When Cu3Au-type Pt3Mg is calculated with LDA, the conventional cell volume (4 atoms) is 58.44 Å³. When Na2Sc6S9 (P-31m) is calculated with r2SCAN, the conventional cell volume is 347.3 Å³ and the number of atoms in the cell is 17. We ran PW91 on LiAgH2O2 (Pma2) and found that its conventional cell volume is 121.7 Å³, its number of atoms in the cell is 12 and its volume per atom is 10.14 Å³. We ran r2SCAN on Fe2Ni (Immm) and found that its conventional cell volume is 69.30 Å³ and its number of formula units Z is 2. When CeCoGeH (P4/nmm) is calculated with PBEsol, the conventional cell volume is 113.0 Å³, the number of formula units Z is 2 and the volume per atom is 14.13 Å³. When SrPbHf2O6 (P4/mmm) is calculated with PBEsol, the conventional cell volume is 137.9 Å³ and the number of formula units Z is 1. We ran PBEsol on Fe3Co4Ga (P4/mmm) and found that its conventional cell volume (8 atoms) is 88.80 Å³. When MgTe6O13 (R-3) is calculated with r2SCAN, the conventional cell volume (hexagonal axes) is 1727 Å³ and the number of formula units Z is 6.